[r2SCAN+rVV10 with HSE06 band edges] trigonal lanthanum oxide (0001) covered by tellurium dioxide (110): valence offset (film less substrate) = 0.01 eV, conduction offset (film less substrate) = -1.14 eV
[r2SCAN] Sn2Si7C (No. 160), (0001) biaxial strain, ε = -0.75%: lowest optical phonon at the zone centre (negative if imaginary) = 52.38 cm⁻¹
[r2SCAN] Zn4B6O12Te (No. 217): gap slope with pressure = 41.8 meV/GPa, calculated gap slope with log volume = -7.93 eV, calculated least direct gap slope with log volume = -7.93 eV, hydrostatic bulk modulus = 190 GPa
[r2SCAN+rVV10] Ti3GaC (Pm-3m): density of states within about 0.4 eV of the Fermi level = 0.633 states/eV per atom
[r2SCAN with HSE06 band edges] In2Si2O7 (C2/m), Mg on In's site (remark: further charges may be stable): zero phonon line (electron capture at charge 0) = 3.06 eV, relaxation energy (electron capture at charge 0) = 1.31 eV, mean phonon energy (electron capture at charge 0) = 71 meV, lower bound on the Huang Rhys factor (electron capture at charge 0) = 18.4, classical barrier to nonradiative capture (electron capture at charge 0) = 0.58 eV, emission peak if radiative (electron capture at charge 0) = 1.75 eV
[SevenNet-l3i5 (machine-learned potential)] LaTiPt2Zn (I-4m2), +0.75% biaxial strain in the (100) plane: lowest optical phonon at the zone centre (negative if imaginary) = 50.87 cm⁻¹
[r2SCAN+rVV10] Nb4CuSe8 (No. 12): density = 6.63 g/cm³, energy above competing phases = 15 meV/atom, cohesive energy = 4.97 eV/atom, states at Fermi level = 0.47 per eV per atom
[r2SCAN] Cu2Pt5Rh (No. 55): nearest neighbours (Pt–Cu) = 2.70 Å, nearest neighbours (Rh–Pt) = 2.70 Å, nearest neighbours (Pt–Pt) = 2.71 Å
[r2SCAN with HSE06 band edges] TiPdO4 (No. 109), N dopant on an O site, Wyck. 8b, frac. coords. 0 0.31 0.99: transition level above valence band (+1/0) = 0.63 eV, transition level below conduction band (+1/0) = 1.52 eV, transition level above valence band (0/-1) = 2.11 eV, transition level below conduction band (0/-1) = 0.05 eV
[r2SCAN] SnAlSbO6 (No. 163): electrons per atom (filled shells, Al 3p) = 0.6, band centre from the valence band top (filled shells, Al 3p) = -3.66 eV, electrons per atom (filled shells, Sn 5s) = 0.7, band centre from the valence band top (filled shells, Sn 5s) = -6.85 eV, electrons per atom (filled shells, Sn 5p) = 0.9, band centre from the valence band top (filled shells, Sn 5p) = -4.20 eV
[SevenNet-l3i5 (machine-learned potential)] W2Nb (No. 164), neutral W vacancy defect (next to 3 Nb and 5 W), 36-atom cell, Nb-rich growth conditions: defect formation energy = 2.83 eV
[r2SCAN+rVV10 with HSE06 band edges] Zn2TeSe (No. 156), H at an interstitial site: transition level above valence band (+1/-1) = 0.74 eV, transition level below conduction band (+1/-1) = 0.76 eV